## Zn3Al2O6 in #160
r2SCAN results
volume of the unit cell (hexagonal axes): 344.5 Å³
number of formula units Z: 3

## Sc2AsSb in #166
r2SCAN results
volume of the unit cell (hexagonal axes): 275.3 Å³
number of formula units Z: 3